First-principles data

## goosecreekite (CaAl2Si6O16·5H2O)
r2SCAN results
density of states effective mass for electrons: 0.52 m0
conduction band effective density of states N_c at room temperature: 9.5e+18 per cm³
ΔE to next CB: 0.37 eV
effective mass (holes): 17 m0
density of states effective mass of holes: 10 m0
effective valence band density of states (300 K): 8.1e+20 per cm³

## O6RuSrTe in P312, trigonal, 600 K
r2SCAN results
lattice thermal conductivity: 2.6 W/(m K)
isotopically pure lattice thermal conductivity: 2.6 W/(m K)
κ_ph with boundary scattering for 100 nm grains: 2.2 W/(m K)
lattice thermal diffusivity α_L: 0.96 mm²/s
volumetric heat capacity at constant volume: 2.70 MJ/(m³ K)
mode-heat-capacity-weighted average anharmonic linewidth as a percentage of frequency: 5.4

## LiIrF5 in C2/c
r2SCAN results
distance to the convex hull: 18 meV per atom
cohesive energy of the solid: 3.97 eV per atom
theoretical density: 5.41 g/cc
energy of formation including the spin-orbit interaction: -2.122 eV per atom
atomisation energy per atom including spin-orbit effects: 3.89 eV per atom

## K6InTe4Cl in P63mc
r²SCAN+rVV10 results
m_n* parallel to the (001) plane: 0.38 m0
electron effective mass m_e* along the c direction: 0.43 m0

## CaIrSn in P4/nmm, tetragonal, at a pressure of 4.5 GPa
HSE06 results
remark: without LO-TO splitting
ω_max(Γ): 230 cm⁻¹

## YScNiRu in P4mm
r2SCAN results
product of resistivity and electron mean free path along the least favourable axis: 24.6 ×10⁻¹⁶ Ω m²

## Ba3P6O6N8 in P-3, holes
HSE06 + SOC results
900 K Seebeck coefficient when doped to 1e+18 carriers per cubic centimeter: 692 uV/K
900 K Seebeck coefficient when doped to 1e+19 carriers per cubic centimeter: 493 uV/K
900 K Seebeck coefficient when doped to 1e+20 carriers per cubic centimeter: 295 uV/K
900 K Seebeck coefficient when doped to 1e+21 carriers per cubic centimeter: 101 uV/K

## W1.25Ta3.75Si3 in I4/mcm, random alloy
r2SCAN results
formation energy: -0.51 eV per atom

## Co3Zn5 in Cmmm, orthorhombic
r2SCAN results
product of resistivity and electron mean free path along the least favourable axis: 13.0 ×10⁻¹⁶ Ω m²
current spin polarization: 87 %

## MgTiMo(PO4)3 in R3c
r²SCAN+U results
average Bader charge of Mg: 1.80 e
average Bader charge of Ti: 2.47 e
average Bader charge of Mo: 2.13 e
average Bader charge of P: 3.90 e
average Bader charge of O: -1.51 e

## In4NiSr in Cmcm, orthorhombic
r2SCAN results
theoretical density: 7.13 g/cc
energy above the lowest-energy combination of other phases: 16 meV per atom
cohesive energy of the solid: 3.07 eV per atom
D(E_F): 0.37 per eV per atom

## film of tetragonal TaMoN(001) on cubic strontium sulfide (100)
r²SCAN+rVV10 results
remark: this method failed a lab check: work of separation
separation work: 0.777 J/m²

## thortveitite (O7Sc2Si2) in C2/m, monoclinic, vacancy on the O sublattice (V_O), crystallographic site 2c, frac. coords. [0, 0, 0.5]
r²SCAN with HSE06 band edges results
remark: further charges may be stable
(0/+2) CTL above the VBM: 3.80 eV
(0/+2) CTL below the CBM: 2.59 eV

## gamma-F6Na2Zr
HSE06 results
calculated minimum vertical gap between the valence and conduction bands: 8.79 eV
calculated band-gap energy (incl. SOC): 8.79 eV

## I3K3O2Rb4 in Immm, orthorhombic
r²SCAN + SOC results
spin splitting of the valence band: 0.00 meV
linear spin-splitting coefficient for holes: 0.00 eV Å
conduction-band spin splitting: 0.00 meV
conduction-band spin-splitting coefficient α: 0.00 eV Å

## C16PSi15 in I-43m, cubic
r2SCAN results
width of the transparency window above the lowest plasmon: 1.80 eV
bandwidth of hyperbolic dispersion: 0.00 eV
CIELAB chroma: 5
L* colour parameter: 46
CIELAB a*: -3
b*: -5

## TaMn2Si in Fm-3m, (110) surface, 8.2 Å film
HSE06 results
remark: doubtful
electron work function: 4.58 eV

## Hf2NbS10Zr2 in P3m1, trigonal, P dopant on a S site (P_S) (site 4 of 10), 1/30 substitution
rMS-RPBEl results
density of states within about 0.4 eV of the Fermi energy: 0.272 states/eV per atom

## Bi5Sn3Tb in R3m, rhombohedral
r²SCAN+rVV10 results
theoretical density: 8.55 g/cc
energy above the lowest-energy combination of other phases: 111 meV per atom
D(E_F): 0.44 per eV per atom

## C3In2Ti5 in R-3m, rhombohedral
r2SCAN results
atomic volume: 14.0 Å³ per atom

## CaO6Pt3 in Cmmm, orthorhombic, electron self-trapping
r2SCAN results
remark: no self-trapped carrier was found
self-trapping energy: 0.00 eV

## LaO3Ti in R-3c, rhombohedral
r²SCAN+U results
distance to the convex hull: 11 meV per atom
theoretical density: 6.22 g/cc

## Ba4AsBr5 in Immm
AM05 results
hole effective mass (harmonic mean over directions): 2.401 m0

## AsTa in P-6m2, hexagonal
r2SCAN results
compression modulus: 185 GPa

## MnNiTa in Imma, orthorhombic
r2SCAN results
calculated band-gap energy (incl. SOC): 0.00 eV

## Li2PbGeTe4 in Cm
r²SCAN+rVV10 results
average QTAIM atomic volume of Li: 4.2 Å³
average QTAIM atomic volume of Pb: 29.8 Å³
average QTAIM atomic volume of Ge: 19.1 Å³
average QTAIM atomic volume of Te: 45.8 Å³

## GeHfIr in P63mc, hexagonal, neutral vacancy on the Ir sublattice (V_Ir), relative to the pure elements, supercell of 36 atoms
r2SCAN results
E_f: 1.85 eV

## Cl2HgI in P-1, triclinic
r²SCAN+rVV10 results
calculated minimum vertical gap between the valence and conduction bands: 0.42 eV
calculated band-gap energy (incl. SOC): 0.37 eV

## N3PSr4 in Cm, monoclinic
PET-OMAD-S (machine-learned potential) results
remark: doubtful: the cell and its end members may not have kept one structure
energy of mixing ΔE_mix (reference states: SrN and SrP, both in space group C2/m): 12.03 meV per atom

## Al5Bi3Se3 in Pmm2
LDA results
atomic volume: 28.9 Å³ per atom

## Ba3O12SrTi4 in I4mm, tetragonal
r²SCAN+rVV10 results
electron density-of-states effective mass: 1.24 m0
hole DOS mass: 2.96 m0
minimum energy separation to the next conduction band for states near the CBM: 0.22 eV
lightest principal electron mass: 0.47 m0
maximum directional electron effective mass: 10.64 m0
abs(E_c↑ − E_c↓): 0.00 eV

## Al2BiSb in I-42d, at 300 K
r²SCAN+rVV10 results
median mean free path of heat carriers: 320 nm
median velocity of the phonons responsible for heat conduction: 2.0 km s⁻¹
median heat-carrier lifetime: 150 ps